[DFT-r2SCAN] ScW2B6 (P6/mmm): unit cell volume = 80.19 Å³, number of formula units Z = 1
[r2SCAN+rVV10] AgMgAlS3 (C222_1): unit cell volume = 519.1 Å³, number of formula units Z = 4, volume per atom = 21.63 Å³
[r2SCAN+rVV10] Pt4CuSb3 (P6_3/mmc): unit cell volume = 900.5 Å³, number of atoms in the cell = 48
[PET-OMat-S+D3(BJ) (machine-learned potential)] PbBeZn2S4 (P3m1): unit cell volume = 165.0 Å³, number of atoms in the cell = 8
[DFT-r2SCAN] Rh14IrCu (Amm2): unit cell volume (32 atoms) = 437.4 Å³
[DFT-r2SCAN] Ba3Ca13 (P-6m2): unit cell volume = 761.1 Å³, number of atoms in the cell = 16
[DFT-PBEsol] NaCl-type YAs: unit cell volume (Z = 4) = 190.2 Å³
[DFT-r2SCAN] Ta4N3 (R-3m): unit cell volume (hexagonal axes, Z = 3) = 248.6 Å³
[MACE-MPA-0 (machine-learned potential)] BaSr2ZnTe4 (P2/m): unit cell volume = 296.1 Å³, number of formula units Z = 1, volume per atom = 37.01 Å³
[DFT-PBEsol] NbSnSe2 (P-6m2): unit cell volume (4 atoms) = 91.47 Å³, volume per atom = 22.87 Å³
[AM05] AgZnSbO4 (I-4): unit cell volume (Z = 2) = 231.5 Å³
[ωB97X] Cs2H2FBr3 (Fmm2): unit cell volume (Z = 4) = 1022 Å³
[r2SCANh] PbBiCuSnSe4 (R3m): unit cell volume (hexagonal axes, Z = 3) = 632.9 Å³
[r2SCAN+rVV10] Ba3GaAs (C2/m): unit cell volume (Z = 4) = 748.4 Å³
[DFT-r2SCAN] Co6NiGe (Fm-3m): unit cell volume (32 atoms) = 355.2 Å³
[vdW-DF3-opt2] ICl (P21/c): unit cell volume = 520.0 Å³, number of formula units Z = 8
[DFT-r2SCAN] SrHgGeSe4 (Ama2): unit cell volume (Z = 4) = 798.0 Å³, volume per atom = 28.50 Å³
[DFT-PBE] BaCaH4 (Pmn2_1): unit cell volume (12 atoms) = 185.2 Å³
[r2SCAN+rVV10] C10H18N8O14U (P-1): unit cell volume (51 atoms) = 510.5 Å³, volume per atom = 10.01 Å³
[PET-MAD-S 1.6 (machine-learned potential)] CaMg3 (Fm-3m): unit cell volume (16 atoms) = 418.2 Å³
[DFT-r2SCAN] Sr2ZnGa4Al3 (P-4m2): unit cell volume = 209.5 Å³, number of formula units Z = 1, volume per atom = 20.95 Å³
[r2SCAN+U] CuMoO4-III: unit cell volume = 133.6 Å³, number of atoms in the cell = 12
[PET-MAD-S 1.6+D3(BJ) (machine-learned potential)] Hg5ZnS4Te2 (P3m1): unit cell volume = 328.1 Å³, number of atoms in the cell = 12
[HSE06+D3(BJ)] C14H12F12I2N2 (P-1): unit cell volume (Z = 1) = 511.2 Å³, volume per atom = 12.17 Å³